First-principles data

SevenNet-l3i5+D3(BJ) (machine-learned potential) run on CsCl-type KI finished: volume of the conventional unit cell = 76.40 Å³, number of atoms in the cell = 2
MS2 run on CoP2 (P21/c) finished: volume of the conventional unit cell (Z = 4) = 154.9 Å³
PBEsol run on V₄ZnSnC₂ (P6̄m2, #187) finished: volume of the conventional unit cell = 98.96 Å³, number of atoms in the cell = 8
BLYP run on CdHfPd2 (Fm-3m) finished: volume of the conventional unit cell = 297.1 Å³, number of formula units Z = 4
optPBE-vdW run on BaPt2Al2 (I4/mmm) finished: volume of the conventional unit cell = 221.5 Å³, number of formula units Z = 2, volume per atom = 22.15 Å³
r2SCAN run on YTiNbO₆ (P2₁/c, #14) finished: volume of the conventional unit cell (36 atoms) = 422.6 Å³, volume per atom = 11.74 Å³
PBE run on Sc₂Sn₂O₇ (Fd3̄m, #227) finished: volume of the conventional unit cell (Z = 8) = 1067 Å³, volume per atom = 12.13 Å³
r2SCAN run on Ti₇W₆O₃₀ (P3, #143) finished: volume of the conventional unit cell = 529.7 Å³, number of atoms in the cell = 43
LDA run on GaAlAs₂ (Cm, #8) finished: volume of the conventional unit cell = 531.3 Å³, number of atoms in the cell = 24
r2SCAN run on In2GaSb3 (C2/m) finished: volume of the conventional unit cell (Z = 2) = 320.6 Å³
r2SCAN run on Ba₂Rh₂Si₃Ge₃ (C2, #5) finished: volume of the conventional unit cell (20 atoms) = 406.4 Å³, volume per atom = 20.32 Å³
r2SCAN run on Pd₈InSe₂ (Cm, #8) finished: volume of the conventional unit cell = 357.1 Å³, number of atoms in the cell = 22